* NpGaCaCl6 [#163]: r2SCAN+U shortest Ca–Cl distance 2.74 Å, shortest Np–Cl distance 2.77 Å, shortest Ga–Cl distance 3.05 Å
* Tl2RbCs2Br7 [#139]: r2SCAN+rVV10 shortest Tl–Br distance 2.84 Å, shortest Cs–Br distance 3.55 Å, shortest Rb–Br distance 3.97 Å
* BiInY2 [#63]: r2SCAN+rVV10 shortest In–In bond length 2.94 Å, shortest Y–Bi distance 3.05 Å
* TaRhO4 [#109]: r2SCAN shortest Ta–O distance 1.92 Å, shortest Rh–O distance 1.99 Å
* RhNiTiHf [#216]: r2SCAN shortest Hf–Ni distance 2.72 Å, shortest Hf–Rh distance 2.72 Å, shortest Ti–Ni distance 2.72 Å
* In2CaP2 [#194]: r2SCAN shortest In–P distance 2.62 Å, shortest Ca–P distance 2.95 Å
* GaZnLi2 [#216]: r2SCAN shortest Li–Ga distance 2.64 Å, shortest Li–Li bond length 2.64 Å, shortest Li–Zn distance 2.64 Å
* Pd2SrSb2 [#11]: r2SCAN shortest Pd–Sb distance 2.65 Å, shortest Sr–Pd distance 3.38 Å
* EuUTe4 [Imm2]: r2SCAN+rVV10 shortest Te–Te bond length 3.01 Å, shortest U–Te distance 3.07 Å, shortest Eu–Te distance 3.15 Å
* Te2SO4F6 [#19]: r2SCAN shortest S–O distance 1.47 Å, shortest Te–F distance 1.85 Å
* InGd2 [#194]: r2SCAN shortest Gd–In distance 3.14 Å, shortest Gd–Gd bond length 3.38 Å
* OsRuTiGe [#216]: r2SCAN shortest Ru–Ge distance 2.63 Å, shortest Ti–Os distance 2.63 Å, shortest Ti–Ru distance 2.63 Å